First-principles data

Hf₅TaC₆ (C2/m) by r2SCAN => density of states at the Fermi level with spin-orbit coupling 0.16 per eV per atom, cohesive energy with SOC 7.99 eV per atom